DFT results

## rhombohedral Sb₂Te₃ [R3̄m], temperature: 300
HSE06+D3 results
lattice thermal conductivity in its best direction at 300 K by the Boltzmann equation in HSE06: 2.38 W/(m K)
mean lattice thermal conductivity with one isotope of each element at 300 K by the Boltzmann equation in HSE06: 2.04 W/(m K)
share of the heat-carrying phonons' scattering that is by four-phonon collisions at 300 K by the Boltzmann equation in HSE06: 8.2 %
free path beyond which half of the heat is carried at 300 K by the Boltzmann equation in HSE06: 11.2 nm
lattice thermal conductivity along a at 300 K by the Boltzmann equation in HSE06: 2.38 W/(m K)
lattice thermal conductivity along b at 300 K by the Boltzmann equation in HSE06: 2.38 W/(m K)
experiment: thermal conductivity 4 W/(m K) (in the basal plane, bulk, approximate)

## theta-Al₂O₃, temperature: 300
HSE results
lattice thermal conductivity in its best direction at 300 K by the Boltzmann equation in HSE06: 48.76 W/(m K)
mean lattice thermal conductivity with one isotope of each element at 300 K by the Boltzmann equation in HSE06: 36.97 W/(m K)
share of the heat-carrying phonons' scattering that is by four-phonon collisions at 300 K by the Boltzmann equation in HSE06: 3.4 %
free path beyond which half of the heat is carried at 300 K by the Boltzmann equation in HSE06: 51.4 nm
lattice thermal conductivity along a at 300 K by the Boltzmann equation in HSE06: 27.51 W/(m K)
lattice thermal conductivity along b at 300 K by the Boltzmann equation in HSE06: 48.76 W/(m K)
experiment: Al2O3 (corundum, R-3c): thermal conductivity 0.3 W/(cm K) (in the basal plane, 298 K)

## ilmenite-type SnZnO₃ [R3̄]
HSE results
lattice thermal conductivity in its best direction at 300 K by the Boltzmann equation in HSE06: 7.26 W/(m K)

## ZrSc₂O₅ [Cmc2₁]
HSE results
lattice thermal conductivity in its best direction at 300 K by the Boltzmann equation in HSE06: 14.58 W/(m K)
rise in the lattice thermal conductivity in HSE06 at 300 K with one isotope of each element: 0.51 %